DFT results

orthorhombic Al6Cu6Pu in Immm, no. 71 by r²SCAN => states at the Fermi level 0.35 per eV per atom
orthorhombic Ca3Pd4Y3 in Amm2, no. 38 by r²SCAN => states at the Fermi level 0.68 per eV per atom